DFT results

Task: estimate the r2SCAN result for orthorhombic SrMg2Cu [Cmcm].
Answer: elastic constant (C44) 17.3 GPa, elastic constant (C55) 34.0 GPa and elastic constant (C66) 25.5 GPa

Task: estimate the r2SCAN result for monoclinic K3BaCu7S6 [C2/m].
Answer: elastic constant (C44) 23.0 GPa, elastic constant (C55) 24.3 GPa, elastic constant (C66) 21.0 GPa, elastic constant (C15) -5.7 GPa, elastic constant (C25) 7.7 GPa and elastic constant (C35) 1.3 GPa

Task: estimate the r2SCAN result for hexagonal LaRh3In2 [P6/mmm].
Answer: elastic constant (C11) 197 GPa, elastic constant (C12) 90.2 GPa, elastic constant (C13) 82.0 GPa, elastic constant (C33) 211 GPa and elastic constant (C44) 50.6 GPa

Task: estimate the r2SCAN+rVV10 result for monoclinic C6H8CdN10O4 [C2/c].
Answer: elastic constant (C46) 1.0 GPa